Calculated properties

crystal, symmetry, system, theory, remark, result
"glassy In–Hf–Si–Ge–O (18.2 at.% In, 9.8 at.% Hf, 6.2 at.% Si, 2.2 at.% Ge and 63.6 at.% O)", -, -, r2SCAN+rVV10, a learned potential made the glass, Cahill-Pohl minimum thermal conductivity at room temperature 0.91 W m⁻¹ K⁻¹; high-temperature k_min from the Cahill model 1.0 W m⁻¹ K⁻¹; P-wave velocity VP 4.88 km/s; transverse sound velocity 2.52 km/s
hexagonal NbSi2(0001)/hexagonal BN(0001) interface, -, -, r2SCAN+rVV10 with HSE06 band edges, this method failed a lab check: a barrier's change between two metals on one substrate, Schottky barrier height for electrons 2.49 eV; Schottky barrier height for holes 3.03 eV
L12-ordered Fe3Pt, -, -, DFT (r2SCAN), -, elongation ratio of the Wulff shape 1; flatness of the Wulff construction 1; surface energy weighted by Wulff facet area fractions 2.179 J/m²; energy of formation of a 5 nm nanocrystal 0.064 eV/atom; equilibrium crystal shape (ECS) sphericity Ψ 0.98
hexagonal tin monocarbide, P-6m2, -, DFT (PBEsol), -, average volume per atom 14.3 Å³/atom
hexagonal Al3 Ir1, P63/mmc, "(0001) surface plane, film thickness 15.5 Å", DFT (LDA), -, γ_surf 1.65 J/m²
a-Si0.8Sc0.2O1.9 on top of 4H-SiC, -, -, r2SCAN with hybrid band edges, a learned potential made the glass, hole tunneling barrier 3.03 eV
trigonal barium metaantimonate, P-31m, -, hybrid DFT (HSE06), -, net spin moment 0.00 μB per atom
tetragonal Cd1 Cl6 In2 Mg1, P4mm, -, r2SCAN+rVV10, -, barycentre of the filled part of the Cl 3p band referenced to the valence band edge Ev -2.17 eV
orthorhombic Ba1 Cu1 Sb3, Cmcm, -, r2SCAN+rVV10, -, imaginary part of the interband dielectric function at 0.5 eV 41; imaginary part of the interband dielectric function at 0.75 eV 26; imaginary part of the interband dielectric function at 1 eV 17; imaginary part of the interband dielectric function at 1.25 eV 20; imaginary part of the interband dielectric function at 1.5 eV 19; imaginary part of the interband dielectric function at 2 eV 15
tetragonal C1 Fe1 Y2 Zn1, P4/mmm, -, DFT (r2SCAN), -, R at λ = 450 nm 53 %; R at λ = 550 nm 52 %; R at λ = 633 nm 47 %; R at λ = 650 nm 45 %
orthorhombic Ba2 O3 Sc1, Immm, uniaxial [001] strain of -0.75%, DFT (PBEsol), -, min. optical phonon freq. at Γ (imag. as negative) 85.29 cm^-1
cubic Rh8 Sb4 Y3, Fm-3m, -, DFT (r2SCAN), -, elastic shear modulus 41.9 GPa; Young's modulus (Y) 116 GPa; Poisson's ratio σ 0.38; theoretical density 9.70 g cm⁻³; B 159 GPa; universal anisotropy index A^U 0.76
AuBe on an a-ZrO2 substrate, -, -, r2SCAN with HSE06 band edges, a learned potential made the glass; doubtful, Schottky barrier height for holes 3.95 eV
Al0.125In0.875As/AlSb heterojunction (substrate: GaSb(001)), -, -, HSE06+SOC, -, conduction band lineup (AlSb measured from Al0.125In0.875As) 1.237 eV; valence band lineup (Al0.125In0.875As measured from AlSb) -0.230 eV; computed bandgap of Al0.125In0.875As 0.448 eV; computed bandgap of AlSb 1.456 eV
Nb2V3Mo6, C2/m, -, DFT (r2SCAN), -, plasma frequency 5.86 eV; root-mean-square Fermi velocity 5.79 ×10⁵ m/s; ρ·λ 9.06 ×10⁻¹⁶ Ω m²; lowest free-carrier plasma energy 5.02 eV; maximum plasma frequency 7.01 eV; product of resistivity and electron mean free path along the most favourable axis 6.50 ×10⁻¹⁶ Ω m²
orthorhombic Ga2 Rh1 Zn1, Cmcm, -, DFT (r2SCAN), -, R at λ = 450 nm 47 %; R at λ = 550 nm 48 %; R at λ = 633 nm 56 %; R at λ = 650 nm 57 %